Computed values

Task: estimate the r²SCAN+U result for Rb₂KUO₄ (C2/m).
Answer: electron effective mass 16.00 m_e

Q: What does HSE06 give for a Sn_In center in AgCdInS₃ (Cm) (remark: further charges may be stable)?
A: The (+/0) charge transition level above the VBM is 1.23 eV and the (+/0) charge transition level below the CBM is 0.02 eV.

Task: estimate the HSE06 with spin–orbit coupling result for n-type carriers in InAlS₃ (Cmc2₁).
Answer: (PF/τ)_max (300 K) 7.7 ×10¹⁰ W/(m K² s), (PF/τ)_max (600 K) 23 ×10¹⁰ W/(m K² s) and (PF/τ)_max (900 K) 36 ×10¹⁰ W/(m K² s)

Task: estimate the r²SCAN result for BaAu₃As (I4mm).
Answer: CIELAB lightness 76, CIE a* -4, CIELAB b* -1 and metric chroma C*_ab 4

Task: estimate the PBEsol+DMFT result for a Li_Ni center in Ru₂PtNiAl₄ (P4/mmm) (1 out of 4).
Answer: max. long-lived d moment (PM state) 0.047 μ_B and max. d-shell μ_inst 1.352 μ_B

Task: estimate the HSE06 result for Mg₃NSb (Pm3̄m).
Answer: mean atomic volume 16.3 Å^3/atom

Task: estimate the r²SCAN result for ZrPt₄In (Cmcm).
Answer: ratio of absorption cross-section to particle volume for a small sphere suspended in water at wavelengths of 400 to 700 nm 9.5 μm²/μm³ and ratio of absorption cross-section to particle volume for a small sphere suspended in water at wavelengths of 700 to 1350 nm 3.5 μm²/μm³

Task: estimate the r²SCAN result for MoCo (P4/mmm) (+2% equibiaxial strain in (001)) (remark: without LO-TO splitting).
Answer: highest Γ-point phonon frequency 230 1/cm

Q: What does r²SCAN+rVV10 and r²SCAN give for Ag₄Hg₃Sn₂Se₉ (P1)?
A: The frequency of the strongest IR mode is 235 1/cm, the intensity of the strongest infrared line is 170 km/mol, the total intensity of the IR-active modes is 2190 km/mol and the highest longitudinal-optic (LO) polar mode frequency is 241 1/cm.

Experimentally, CdP2O6 (P212121) has a density of 3.88 g/cm³ (orthorhombic, X-ray diffraction).
Q: What does r²SCAN give for CdP2O6 (P212121)?
A: The E_above_hull is 19 meV per atom, the cohesion energy is 4.92 eV atom⁻¹ and the theoretical density is 3.83 g/cm3.

Q: What does HSE06 give for the (101̄) PrVO₃ surface (P2₁/c) (terminated by 2 O over O, from the bulk band edges) (remark: 4f levels left out)?
A: The surface ionization potential is 4.76 eV.

Task: estimate the r²SCAN with HSE06 band edges result for Al on Si's site in Ba3Ca2Si2N6 (C2/c).
Answer: ZPL energy for electron capture by the 0 charge state 2.00 eV, Franck-Condon shift d_FC for capture of an electron by a center of charge 0 0.37 eV, average phonon energy ⟨ħω⟩ for electron trapping at a defect of charge 0 54 meV and photoluminescence peak energy for radiative recombination of a conduction-band electron with the defect in charge state 0 1.63 eV